Simulation summary

According to r²SCAN+U, Li2CrCl4 in C2/c, #15 has a nearest neighbours (Li–Cl) of 2.38 Å and a nearest neighbours (Cr–Cl) of 2.41 Å.
According to r²SCAN+rVV10, BaAg2Sb2 in P4/nmm, #129 has a volume of 26.8 Å³ per atom.